Calculated properties

Calculations on K₄Th₃O₈ in R-3m with DFT-PBE yield a net magnetic moment of 0.00 μB/formula unit.
Calculations on Li₃Mn₂RhP₃ in P4/nmm with DFT (r2SCAN) yield a net magnetic moment of 0.00 μB/formula unit.
With DFT (r2SCAN), we obtain for Sr₄La₄Al₅TaSi₂O₂₄ in P-42m a net magnetic moment of 0.00 μB/formula unit.
Calculations on Cs₂UBr₆ in Fm-3m with PBEsol+U+SOC yield a net magnetic moment of 1.54 μB/formula unit.
With hybrid DFT (HSE06), we obtain for RbMgP in P4/nmm a net magnetic moment of 0.00 μB/formula unit.
With hybrid DFT (HSE06), we obtain for Lu4In2O9 in Pmm2 a net magnetic moment of 0.00 μB/formula unit.
With DFT-PBEsol, we obtain for Hf4TiV in Amm2 (remark: another spin order may be lower) a net magnetic moment of 1.84 μB/formula unit.
Calculations on NiMo₂Cl₈ in C2/m with r2SCAN+U+rVV10 yield a net magnetic moment of 0.00 μB/formula unit.